Simulation summary

Task: estimate the r2SCAN result for the 197Au Mössbauer spectrum of cubic La4AuAl12 (Im-3m).
Answer: quadrupole splitting (Au) 0.00 mm/s